compound  symmetry  theory  result
Zn2InAlO5  P63/mmc  PBEsol  unit cell volume (18 atoms) 204.5 Å³
Li4SrCa3Al4N8  P1  r²SCAN  unit cell volume (20 atoms) 234.6 Å³; volume per atom 11.73 Å³